Ga2 S1 Te2 [No. 9], at a temperature of 300 K / r²SCAN+rVV10 / cubic forces at classical thermal displacements percent of harmonic 19 / four phonon percent of heat carrying phonons scattering 11 / tunnelling percent of conductivity 1
CeBS3 [Pna21], at 300 K / r²SCAN / cubic forces at classical thermal displacements percent of harmonic 17 / four phonon percent of heat carrying phonons scattering 8 / tunnelling percent of conductivity 13